First-principles data

RbLaZr2S6 (P4/mmm) by SevenNet-l3i5 (machine-learned potential) => unit cell volume 251.7 Å³, number of formula units Z 1